First-principles data

Sr2Zn2O2SeS [P3m1], Pr-on-Sr substitution, site 1a at 0 0 0 / HSE06 (remark: 4f levels left out) / trap level Et − Ev (+1/0): 3.07 eV / trap depth Ec − Et (+1/0): 0.03 eV
MnZrNbO6 [P4_2nm] / r²SCAN+U shifted to the HSE06 gap / optical absorption edge at 1 μm⁻¹ (direct transitions only): 2.92 eV / calculated absorption onset relative to the band gap: 0.05 eV / optical absorption edge at 10 μm⁻¹ (direct transitions only): 4.29 eV / direct contribution to the absorption coefficient at 589 nm: 0.00 per μm / η_max of an ideal 0.5 μm thick solar cell (direct transitions only): 3.2 %
Sr4AsPCl2 [P2/m] / r²SCAN+rVV10 / m*_DOS (electrons): 1.0 mₑ / conduction-band effective DOS at 300 K: 2.7e+19 per cm³ / E_CB2 − E_CB1: 0.00 eV / hole mass: 2.1 mₑ / hole density-of-states effective mass: 3.0 mₑ / valence-band effective DOS at 300 K: 1.3e+20 per cm³
CsKScBiSe4 [P2/m] / r2SCAN / calculated band gap: 1.95 eV